DFT results

- Pb₃HfZrNbO₉ in P3m1, no. 156: MACE-MPA-0 (machine-learned potential) unit cell volume (15 atoms) 221.8 Å³
- Li3Zn2Sn4 in P63/mmc: r²SCAN unit cell volume (18 atoms) 389.5 Å³
- Ti₃InSi₂ in P4/mmm, no. 123: PBEsol unit cell volume (Z = 1) 93.10 Å³
- Mn₃Be₃C in Fd3̄m, no. 227: r²SCAN unit cell volume 1052 Å³, number of atoms in the cell 112
- SrAcGaO₄ in I4mm, no. 107: r2SCAN+D3(BJ) unit cell volume (14 atoms) 191.7 Å³, volume per atom 13.69 Å³
- LuAgTe₂ in P3m1, no. 156: r2SCAN+rVV10 unit cell volume 122.2 Å³, number of atoms in the cell 4
- SbF₅ in C2/c, no. 15: r2SCAN+rVV10 unit cell volume (24 atoms) 320.9 Å³
- Ti4Pt4AlInSb2 in I-4: HSE06 unit cell volume 457.1 Å³, number of formula units Z 2, volume per atom 19.05 Å³
- Sc₂AlHg in Fm3̄m, no. 225: r²SCAN unit cell volume (Z = 4) 329.5 Å³, volume per atom 20.59 Å³
- Hg3CdBr8 in R-3m: r2SCAN+rVV10 unit cell volume (hexagonal axes, 36 atoms) 1055 Å³
- η-AuSn₄ in Ccce, no. 68: PBEsol unit cell volume 498.3 Å³, number of formula units Z 4, volume per atom 24.92 Å³
- VTa₃Nb₂C₆ in P3m1, no. 156: revTPSS unit cell volume (12 atoms) 129.6 Å³